PET-OMAD-S (machine-learned potential) run on MgZn3Si4N8 [P1] finished: unit cell volume (16 atoms) = 165.9 Å³